Computed values

At the r2SCAN level, VPd12Au3 (P4/mmm) shows a hull distance of 12 meV atom⁻¹, an energy of cohesion of 4.14 eV atom⁻¹, a Fermi-level density of states of 1.16 per eV per atom, a γ_band of 43.7 mJ/(mol K²), a density ρ of 13.04 g/cm3 and an energy of formation including the spin-orbit interaction of -0.131 eV atom⁻¹. At the r2SCAN level, orthorhombic Ta4RhIr3 (Pmmm, #47) shows a hull distance of 18 meV atom⁻¹, an energy of cohesion of 7.95 eV atom⁻¹, a Fermi-level density of states of 0.70 per eV per atom, a γ_band of 13.12 mJ/(mol K²), a density ρ of 18.46 g/cm3 and an energy of formation including the spin-orbit interaction of -0.623 eV atom⁻¹. According to r2SCAN, 3R-calcium digermanide (CaGe2) has a hull distance of 0.0 meV atom⁻¹, an energy of cohesion of 3.84 eV atom⁻¹, a Fermi-level density of states of 0.15 per eV per atom, a γ_band of 1.05 mJ/(mol K²) and a density ρ of 4.29 g/cm3. According to r2SCAN+rVV10, orthorhombic Ba3GaO (Pnma, #62) has a hull distance of 0.0 meV atom⁻¹, an energy of cohesion of 3.87 eV atom⁻¹, a Fermi-level density of states of 0.85 per eV per atom, a γ_band of 10.00 mJ/(mol K²) and a density ρ of 5.32 g/cm3. At the r2SCAN level, tetragonal Co2Pt4CuAu (P4mm, #99) shows a hull distance of 44 meV atom⁻¹, an energy of cohesion of 5.03 eV atom⁻¹, a Fermi-level density of states of 0.72 per eV per atom, a γ_band of 13.60 mJ/(mol K²), a density ρ of 17.01 g/cm3 and an energy of formation including the spin-orbit interaction of -0.087 eV atom⁻¹. According to r2SCAN, Hf2BBi (P63/mmc) has a hull distance of 0.0 meV atom⁻¹, an energy of cohesion of 5.86 eV atom⁻¹, a Fermi-level density of states of 0.47 per eV per atom, a γ_band of 4.44 mJ/(mol K²), a density ρ of 12.47 g/cm3 and an energy of formation including the spin-orbit interaction of -0.556 eV atom⁻¹. According to r2SCAN, orthorhombic La12GaSi5 (Immm, #71) has a hull distance of 38 meV atom⁻¹, an energy of cohesion of 4.62 eV atom⁻¹, a Fermi-level density of states of 0.79 per eV per atom, a γ_band of 33.5 mJ/(mol K²) and a density ρ of 5.75 g/cm3. According to r2SCAN, tetragonal Ag4Zn4Ga (I4/mmm, #139) has a hull distance of 54 meV atom⁻¹, an energy of cohesion of 2.24 eV atom⁻¹, a Fermi-level density of states of 0.23 per eV per atom, a γ_band of 4.95 mJ/(mol K²) and a density ρ of 8.97 g/cm3. At the r2SCAN+rVV10 level, buckhornite (Pb2BiAuTe2S3) shows a hull distance of 0.0 meV atom⁻¹, an energy of cohesion of 3.41 eV atom⁻¹, a Fermi-level density of states of 0.07 per eV per atom, a γ_band of 1.53 mJ/(mol K²), a density ρ of 8.16 g/cm3 and an energy of formation including the spin-orbit interaction of -0.349 eV atom⁻¹. Measurements on it find a density of 8.34 g/cm³ (buckhornite, orthorhombic, calculated from X-ray cell). At the r2SCAN level, Sc2HfIr2 (P-3m1) shows a hull distance of 33 meV atom⁻¹, an energy of cohesion of 6.68 eV atom⁻¹, a Fermi-level density of states of 0.52 per eV per atom, a γ_band of 6.15 mJ/(mol K²), a density ρ of 11 g/cm3 and an energy of formation including the spin-orbit interaction of -0.940 eV atom⁻¹. At the r2SCAN level, tetragonal Hf2TaPd (P4/mmm, #123) shows a hull distance of 56 meV atom⁻¹, an energy of cohesion of 6.53 eV atom⁻¹, a Fermi-level density of states of 0.67 per eV per atom, a γ_band of 6.32 mJ/(mol K²), a density ρ of 14.14 g/cm3 and an energy of formation including the spin-orbit interaction of -0.335 eV atom⁻¹. At the r2SCAN level, Ti2Fe3Al (P4/mmm) shows a hull distance of 105 meV atom⁻¹, an energy of cohesion of 4.70 eV atom⁻¹, a Fermi-level density of states of 0.72 per eV per atom, a γ_band of 10.14 mJ/(mol K²) and a density ρ of 6.55 g/cm3. According to r2SCAN, hexagonal Rh3Al (P63/mmc, #194) has a hull distance of 82 meV atom⁻¹, an energy of cohesion of 5.48 eV atom⁻¹, a Fermi-level density of states of 0.70 per eV per atom, a γ_band of 6.60 mJ/(mol K²) and a density ρ of 10.19 g/cm3. When Rh3Al (phase not stated) is measured, the density is 10.089 g/cm³ (X-ray). At the r2SCAN level, tetragonal Y3In (I4/mmm, #139) shows a hull distance of 62 meV atom⁻¹, an energy of cohesion of 4.00 eV atom⁻¹, a Fermi-level density of states of 0.70 per eV per atom, a γ_band of 6.64 mJ/(mol K²) and a density ρ of 5.46 g/cm3. At the r2SCAN level, cubic YCoZn4 (F-43m, #216) shows a hull distance of 126 meV atom⁻¹, an energy of cohesion of 2.64 eV atom⁻¹, a Fermi-level density of states of 0.08 per eV per atom, a γ_band of 1.20 mJ/(mol K²) and a density ρ of 7.31 g/cm3. At the r2SCAN+U+rVV10 level, monoclinic Co2RhCl8 (C2/m, #12) shows a hull distance of 38 meV atom⁻¹, a Fermi-level density of states of 0.19 per eV per atom, a γ_band of 5.0 mJ/(mol K²) and a density ρ of 3.51 g/cm3.